DFT results

[r2SCAN] Zr4SbAs2P (#187): absorption of a small sphere in water (400 to 700 nm) = 18 μm²/μm³, absorption of a small sphere in water (700 to 1350 nm) = 5.2 μm²/μm³
[r2SCAN+rVV10] C30H32N6O2 (#2): electrons per atom (filled shells, N 2p) = 3.1, band centre from the valence band top (filled shells, N 2p) = -4.69 eV
[r2SCAN] V2LiO4 spinel: site moments (V) = 1.17 μB
[r2SCAN] Al9HfY2 (#123): calculated band gap = 0.0 eV